{"formula": "C₆La₂Sr", "sg": "P2₁/c", "xc": "r²SCAN", "calculated density [g/cm³]": 4.74, "decomposition energy ΔEd (compound minus competing phases) [meV per atom]": -50, "cohesive energy [eV atom⁻¹]": 6.47}